{"formula": "Co3V", "sg": "I4/mmm, #139", "xc": "PET-OMat-S (machine-learned potential)", "unit cell volume [Å³]": 88.62, "number of formula units Z": 2}
{"formula": "TaHf5C6", "sg": "C2/m, #12", "xc": "r2SCAN", "conventional cell volume [Å³]": 293.0, "number of formula units Z": 2, "volume per atom [Å³]": 12.21}
{"formula": "TiZrSi4", "sg": "P21/m, #11", "xc": "PBE", "unit cell volume [Å³]": 187.1, "number of formula units Z": 2}
{"formula": "ZrPaBaRbO6", "sg": "P4/nmm, #129", "xc": "r2SCAN", "unit cell volume [Å³]": 318.6, "number of formula units Z": 2}
{"formula": "ordered Sr0.25Ca0.75S", "sg": "P4/mmm, #123", "xc": "HSE06", "cell volume (8 atoms) [Å³]": 194.4, "volume per atom [Å³]": 24.29}
{"formula": "Al6Pd4Nb3Hf3", "sg": "Amm2, #38", "xc": "PBEsol", "unit cell volume (Z = 2) [Å³]": 550.4}
{"formula": "In4Ti8BN3", "sg": "P-3m1, #164", "xc": "r²SCAN+rVV10", "cell volume (16 atoms) [Å³]": 234.6}
{"formula": "MoCo3LiO5", "sg": "C2/c, #15", "xc": "r²SCAN+U", "volume of the conventional unit cell [Å³]": 393.2, "number of atoms in the cell": 40}
{"formula": "ordered AlP0.25Sb0.75", "sg": "Cm, #8", "xc": "PBEsol", "unit cell volume (16 atoms) [Å³]": 428.5}
{"formula": "Zn2MgSe3", "sg": "I-4m2, #119", "xc": "r2SCAN", "volume of the conventional unit cell (Z = 2) [Å³]": 286.6}
{"formula": "BiSn2TeSe3", "sg": "C2, #5", "xc": "r2SCAN", "conventional cell volume (28 atoms) [Å³]": 861.8, "volume per atom [Å³]": 30.78}
{"formula": "Ca2C3", "sg": "Pnnm, #58", "xc": "Hartree-Fock", "conventional cell volume (10 atoms) [Å³]": 186.3}
{"formula": "ZnAu6Nb", "sg": "P4/mmm, #123", "xc": "PBEsol", "unit-cell volume (8 atoms) [Å³]": 134.8, "volume per atom [Å³]": 16.85}
{"formula": "Sc2C", "sg": "P-3m1, #164", "xc": "HSE06", "conventional cell volume [Å³]": 54.08, "number of formula units Z": 1}
{"formula": "TiGeSe3", "sg": "Pnma, #62", "xc": "r²SCAN+rVV10", "unit cell volume (Z = 4) [Å³]": 474.4, "volume per atom [Å³]": 23.72}
{"formula": "Hg3Tl2Se4", "sg": "Pnna, #52", "xc": "r²SCAN+rVV10", "conventional cell volume (Z = 4) [Å³]": 1028, "volume per atom [Å³]": 28.55}
{"formula": "AlIr6Cd5", "sg": "Immm, #71", "xc": "r2SCAN", "unit-cell volume (24 atoms) [Å³]": 385.3}
{"formula": "PbHf2Ba3O9", "sg": "P-3m1, #164", "xc": "HSE06", "unit cell volume [Å³]": 222.6, "number of formula units Z": 1}
{"formula": "half-Heusler HfNiSn", "sg": "F-43m", "xc": "SevenNet-0 (machine-learned potential)", "unit cell volume (12 atoms) [Å³]": 228.4}
{"formula": "BeNaH3 perovskite", "xc": "r2SCAN", "volume of the conventional unit cell [Å³]": 36.75, "number of atoms in the cell": 5}
{"formula": "Bi2CuAgS2Te2", "sg": "C2, #5", "xc": "optPBE-vdW", "unit cell volume [Å³]": 497.0, "number of atoms in the cell": 16, "volume per atom [Å³]": 31.06}
{"formula": "KPd2Pb2", "sg": "I4/mmm", "xc": "r2SCAN", "volume of the unit cell [Å³]": 270.5, "number of atoms in the cell": 10}
{"formula": "Ni9Cu2Zn", "sg": "P4/mmm", "xc": "r2SCAN", "cell volume (12 atoms) [Å³]": 129.5, "volume per atom [Å³]": 10.79}
{"formula": "Zn2AgTi", "sg": "Fm-3m, #225", "xc": "PBEsol", "volume of the conventional unit cell [Å³]": 237.8, "number of atoms in the cell": 16, "volume per atom [Å³]": 14.86}
{"formula": "Au2Tm", "sg": "I4/mmm, #139", "xc": "HSEsol", "unit-cell volume [Å³]": 116.6, "number of atoms in the cell": 6, "volume per atom [Å³]": 19.43}
{"formula": "hexagonal WC", "xc": "rev-vdW-DF2", "unit cell volume (2 atoms) [Å³]": 20.88, "volume per atom [Å³]": 10.44}
{"formula": "Nb2CSi", "sg": "Pmm2, #25", "xc": "WC", "volume of the unit cell [Å³]": 57.31, "number of atoms in the cell": 4, "volume per atom [Å³]": 14.33}
{"formula": "TiSbO2", "sg": "Pm, #6", "xc": "r²SCAN+U+rVV10", "unit-cell volume (Z = 4) [Å³]": 255.7, "volume per atom [Å³]": 15.98}
{"formula": "ZnHgCdS3", "sg": "P3m1, #156", "xc": "PBEsol", "cell volume V (Z = 1) [Å³]": 138.5}
{"formula": "Mg3SbAs", "sg": "Cmme", "xc": "SCAN", "volume of the conventional unit cell (Z = 4) [Å³]": 516.3}
{"formula": "ZrZnO3", "sg": "R-3, #148", "xc": "rigid-ion Morse (force field)", "unit cell volume (hexagonal axes) [Å³]": 351.7, "number of formula units Z": 6}
{"formula": "Tc2MoTi", "sg": "Fm-3m, #225", "xc": "r2SCAN", "cell volume (Z = 4) [Å³]": 237.6}